With DFT (r2SCAN), we obtain for strontium titanium oxide (Sr2Ti6O13) (C2/m) a formation energy per atom of -3.35 eV atom⁻¹. Calculations on Mg2AgGaTe3Se (Cm) with DFT (r2SCAN) yield a formation energy per atom of -0.76 eV atom⁻¹. Calculations on Mg2Si2SbPAs2 (P1) with r2SCAN-L (remark: doubtful: it includes the strain energy of another functional's geometry) yield a formation energy per atom of -0.31 eV atom⁻¹. With DFT (r2SCAN), we obtain for PbNd2Si2S8 (Cc) a formation energy per atom of -1.44 eV atom⁻¹. Calculations on In2Al3N5 (I-4m2) with TPSS (remark: doubtful: it includes the strain energy of another functional's geometry) yield a formation energy per atom of -0.78 eV atom⁻¹. With DFT (r2SCAN), we obtain for Sc4GaC2S (P-6m2) a formation energy per atom of -1.07 eV atom⁻¹. Calculations on Mg2CdGeS4 (Cm) with DFT-LDA (remark: doubtful: it includes the strain energy of another functional's geometry) yield a formation energy per atom of -0.98 eV atom⁻¹. Calculations on intermetallic MgAu2Ga (Fm-3m) with WC yield a formation energy per atom of -0.42 eV atom⁻¹.